Simulation summary

| crystal | space group | system | theory | result | expt. |
|---|---|---|---|---|---|
| gudmundite (FeSbS) | - | - | r2SCAN | density ρ 7.06 g/cc; decomposition energy ΔE_d (compound minus competing phases) 114 meV/atom; atomization energy per atom 3.64 eV atom⁻¹ | density 6.95 g/cm³ (gudmundite, calculated from X-ray cell) |
| KPt2Se3 | R-3m, no. 166 | - | HSE06 | theoretical minimum direct band gap 1.57 eV | - |
| zinc-blende gallium phosphide | - | P = 4 GPa | WC | hole effective mass m_h* harmonically averaged over directions 0.218 mₑ | GaP (zincblende, F-43m) at ambient pressure: hole mass 0.5 m_e (300 K) |
| RbTl3PbTe3 | C2/m, no. 12 | - | r2SCAN+rVV10 | density ρ 7.91 g/cc; decomposition energy ΔE_d (compound minus competing phases) -3 meV/atom; atomization energy per atom 2.87 eV atom⁻¹ | - |